Calculated properties

1. BaO6SrTi2 (P4/mmm): DFT (r2SCAN) cell volume 123.8 Å³, number of atoms in the cell 10, volume per atom 12.38 Å³
2. LaNi2PSn (P4/nmm): DFT (r2SCAN) cell volume (10 atoms) 180.9 Å³
3. calcite BLuO3 (R-3c): PBE0 cell volume (hexagonal axes) 340.8 Å³, number of formula units Z 6
4. AlNb2Ta (P4/mmm): mBEEF cell volume (4 atoms) 67.83 Å³
5. TiNbN2 (I41/amd): optB88-vdW cell volume (16 atoms) 165.8 Å³, volume per atom 10.36 Å³
6. wurtzite AsGa (P63mc): GFN1-xTB (tight binding) cell volume (4 atoms) 96.31 Å³
7. AsDyOZn (P4/nmm): DFT (r2SCAN) cell volume 136.7 Å³, number of atoms in the cell 8, volume per atom 17.09 Å³
8. ErH2(BH4) (P-3): r²SCAN+rVV10 cell volume 131.7 Å³, number of formula units Z 2
9. AsLaNi (P63/mmc): DFT (r2SCAN) cell volume (6 atoms) 123.2 Å³
10. La2O9SiZr2 (C2/m): DFT (r2SCAN) cell volume 774.6 Å³, number of formula units Z 4
11. La4NbZrO10 (Amm2): DFT-PBEsol cell volume (Z = 2) 545.4 Å³
12. HfN8Si5 (I-4): DFT-PBEsol cell volume 293.8 Å³, number of formula units Z 2
13. Ge2HfNbO8 (C222): MACE-MPA-0 (machine-learned potential) cell volume 306.5 Å³, number of formula units Z 2
14. perovskite-type BRh3Y (Pm-3m): DFT-PBEsol cell volume (Z = 1) 71.46 Å³
15. HfKN3ORbTa (Pbca): DFT (r2SCAN) cell volume (Z = 8) 1231 Å³
16. GeO6Si2 (C2): rigid-ion Morse (force field) cell volume (Z = 2) 247.3 Å³